Calculated properties

Q: What does DFT-r2SCAN give for ZrSnTe [P4/nmm, No. 129]?
A: The phonon energy ħω below which 50% of the resistivity ρ(77 K) arises is 14 meV.

Task: estimate the DFT-PBEsol result for AuInTe4 [C2/m, No. 12] (biaxially strained by -3% in the (001) plane).
Answer: lowest Γ-point phonon frequency excluding acoustic modes (imaginary reported as negative) 34.52 cm-1